According to PBEsol+DMFT, BaCuSO (space group Pmmm) (+1.5% uniaxial strain along [001]) has a Sommerfeld constant of 4.632 mJ/(mol K²). According to PBEsol+DMFT, LaRu$_{2}$GeSi (space group I4mm, no. 107) ((001) biaxial strain, ε$_{∥}$ = +2.25%, ε$_{⊥}$ = 0) has a Sommerfeld constant of 5.380 mJ/(mol K²). According to PBEsol+DMFT, RuCuGa2 (space group Fm-3m) has a Sommerfeld constant of 4.984 mJ/(mol K²). According to PBEsol+DMFT, a (10-10) film of TiPdIn (thickness: approx. 8 Å) has a Sommerfeld constant of 14.451 mJ/(mol K²). According to PBEsol+DMFT, Cr3Si (space group Fm-3m) (+0.8% uniaxial strain along [001]) has a Sommerfeld constant of 16.768 mJ/(mol K²). According to PBEsol+DMFT, zinc blende FeN (space group F$\bar{4}$3m, no. 216) has a Sommerfeld constant of 4.574 mJ/(mol K²). According to PBEsol+DMFT, RhPtGe$_{2}$ (010) (space group Pmn2$_{1}$, no. 31) (t$_{film}$ = 5.5 Å) has a Sommerfeld constant of 5.828 mJ/(mol K²). According to PBEsol+DMFT, Au$_{2}$PdSn (space group R3m, no. 160) has a Sommerfeld constant of 3.656 mJ/(mol K²). At the PBEsol+DMFT level, cubic perovskite SrNbO$_{3}$ (space group Pm$\bar{3}$m, no. 221) shows a Sommerfeld constant of 4.165 mJ/(mol K²). At the PBEsol+DMFT level, TiCr$_{2}$AlC$_{2}$ (space group P6$_{3}$/mmc, no. 194) shows a Sommerfeld constant of 24.282 mJ/(mol K²). According to PBEsol+DMFT, NiAgIn$_{2}$ (010) (space group Imm2, no. 44) (t$_{film}$ = 4.3 Å) (remark: doubtful: the cells may differ in a second way, such as a distortion that only some of them made, so their differences needn't come from the stated change) has a Sommerfeld constant of 9.476 mJ/(mol K²). At the PBEsol+DMFT level, Cr$_{4}$SbP$_{7}$ (space group P1, no. 1) (under an applied pressure of 10 GPa) shows a Sommerfeld constant of 11.52 mJ/(mol K²).